{"compound": "KVMoCl6", "space_group": "P3", "method": "r²SCAN+rVV10", "net moment per formula unit [μB]": 0.00}
{"compound": "K2HgNiF6", "space_group": "Fm-3m", "method": "PBE+U", "net moment per formula unit [μB]": 0.00}